Calculated properties

Calculations on Ta₂RuO₇ (P2₁/c, #14) with r2SCAN+rVV10 yield a net magnetic moment μ of 0.00 μB per atom.
Calculations on RuBiO₅ (P1, #1) with r2SCAN+rVV10 yield a net magnetic moment μ of 0.00 μB per atom.
Calculations on U3Si2 (P4/mbm) with r2SCAN yield a net magnetic moment μ of 0.00 μB per atom.
Calculations on Bi4SiTe7 (P-3m1) with r2SCAN+D4 yield a net magnetic moment μ of 0.00 μB per atom.
With HSE06, we obtain for Cd4CuO5 (I4/m) a net magnetic moment μ of 0.10 μB per atom.
With PBEsol, we obtain for Al₃AuFeMn (I4/mmm, #139) a net magnetic moment μ of 0.34 μB per atom.
Calculations on 1T-VTe₂ (P3̄m1, #164) with rev-vdW-DF2 yield a net magnetic moment μ of 0.25 μB per atom.
With LAK, we obtain for TiCoNi2 (P4/mmm) (remark: doubtful) a net magnetic moment μ of 0.22 μB per atom.
Calculations on Al₂IrGd (Cmcm, #63) with r2SCAN yield a net magnetic moment μ of 1.88 μB per atom.
With HSE06, we obtain for Bi₂O₂Te (P3̄m1, #164) a net magnetic moment μ of 0.00 μB per atom.
With r2SCAN+rVV10, we obtain for ordered Sn₀.₅Ge₀.₅Te (P2₁/c, #14) a net magnetic moment μ of 0.00 μB per atom.
Calculations on WHfLi₂N₄ (Pmn2₁, #31) with r2SCAN yield a net magnetic moment μ of 0.00 μB per atom.
Calculations on Sn₂CoFe₅ (Amm2, #38) with r2SCAN yield a net magnetic moment μ of 1.89 μB per atom.
With LDA, we obtain for NiCo₃ (Pm3̄m, #221) (pressurized to 8 GPa) a net magnetic moment μ of 1.38 μB per atom.
With r2SCAN, we obtain for Pu₃CoRb₂O₁₂ (R3̄m, #166) a net magnetic moment μ of 0.17 μB per atom.
Calculations on Ta₆₃SbN₆₄ (Fm3̄m, #225) with r2SCAN yield a net magnetic moment μ of 0.00 μB per atom.
Calculations on Al₅Cu₄Ni (C2/m, #12) with r2SCAN yield a net magnetic moment μ of 0.00 μB per atom.
With r2SCAN, we obtain for BiSc₂Sb (R3̄m, #166) a net magnetic moment μ of 0.00 μB per atom.
Calculations on Pt₄NiFe₃ (Pmma, #51) with r2SCAN yield a net magnetic moment μ of 1.51 μB per atom.
Calculations on SF₇B (P2₁2₁2₁, #19) with r2SCAN+rVV10 yield a net magnetic moment μ of 0.00 μB per atom.
With r2SCAN+rVV10, we obtain for Cr2OSBr2 (Pmmn) (at 1.5 GPa) a net magnetic moment μ of 1.00 μB per atom.
With r2SCAN+rVV10, we obtain for Al₂K₇Sb₅ (P2₁/m, #11) a net magnetic moment μ of 0.00 μB per atom.
With r2SCAN, we obtain for AlZnCaSbO₆ (P4₂/n, #86) a net magnetic moment μ of 0.00 μB per atom.
With r2SCAN+rVV10, we obtain for LiPdBi2 (P-3m1) a net magnetic moment μ of 0.00 μB per atom.
With r2SCAN+U, we obtain for Ni₂Rb₂TeO₆ (C2/m, #12) a net magnetic moment μ of 0.00 μB per atom.
Calculations on CrMgSi₄O₁₀ (P4/ncc, #130) with r2SCAN+U yield a net magnetic moment μ of 0.00 μB per atom.
Calculations on NiCu₄Ge₂S₇ (C2, #5) with r2SCAN yield a net magnetic moment μ of 0.00 μB per atom.
With r2SCAN, we obtain for Zn₄Au₄Na₅ (I4/m, #87) a net magnetic moment μ of 0.00 μB per atom.
Calculations on Ta₂SrN₄ (Cmcm, #63) with r2SCAN yield a net magnetic moment μ of 0.00 μB per atom.
With vdW-DF-cx, we obtain for Sn₂Zr (Fddd, #70) a net magnetic moment μ of 0.00 μB per atom.
With HSE06, we obtain for CaSb₂RuO₆ (R3, #146) (remark: doubtful) a net magnetic moment μ of 0.20 μB per atom.
With r2SCAN, we obtain for CoTi (Pm3̄m, #221) a net magnetic moment μ of 0.44 μB per atom.